DFT results

| compound | symmetry | theory | volume [Å³ per atom] |
|---|---|---|---|
| tetragonal ZnCo2Si | #123 | r²SCAN | 10.9 |
| tetragonal ZnRh5Sc2Ge2 | #127 | r²SCAN | 15.4 |
| monoclinic Ge6Se5Te | #12 | GGA-PBEsol | 22.1 |
| tetragonal Al3GaCu4 | #123 | GGA-PBEsol | 13.1 |